First-principles data

When Ca2NpRb3S6 (C2/m) is calculated with HSE, the calculated least direct gap is 2.07 eV.
We ran r²SCAN+rVV10 on CCuNbO5 (P2_1/c) and found that its calculated least direct gap is 1.42 eV.